At the r2SCAN level, Li2Ag4P6O18·2H2O (P-1) shows a ratio of bulk modulus to shear modulus of 3.08, a longitudinal sound velocity vL of 4.30 km s⁻¹, a transverse wave speed cT of 2.04 km s⁻¹, a Debye-averaged speed of sound of 2.30 km s⁻¹, a characteristic Debye temperature Θ of 299 K and a κph,min of 0.89 W/m-K.

According to r2SCAN with HSE06 band edges, the V_O defect in tetragonal scheelite lutetium orthoniobate (remark: further charges may be stable) has a zero-phonon line (ZPL) for hole capture at q = +1 of 3.31 eV, a relaxation energy E_rel (hole capture, initial charge +1) of 1.16 eV, an avg. phonon energy (h⁺ capture at q = +1) of 49 meV, a lower bound on the Huang–Rhys factor S for hole capture in charge state +1 of 23.5, a classical barrier ΔEb for non-radiative hole capture in the +1 charge state of 1.00 eV and an emission peak energy for radiative hole capture in charge state +1 of 2.16 eV.

At the r2SCAN level, TaNbMo14 (Cmmm) shows an electric field gradient (EFG) Vzz at tantalum nuclei of -2.62 ×10²¹ V/m², a quadrupole asymmetry parameter for tantalum of 0.10, an unsigned quadrupole coupling constant (QCC) of Ta of 200 MHz, a Ta NQR frequency ν_NQR (highest line) of 42.9 MHz, an electric field gradient (EFG) Vzz at niobium nuclei of -1.24 ×10²¹ V/m² and a quadrupole asymmetry parameter for niobium of 0.12.

At the r2SCAN+U level, F5 Fe1 K2 (C2/m) shows a total magnetic moment per atom of 0.00 μ_B/atom.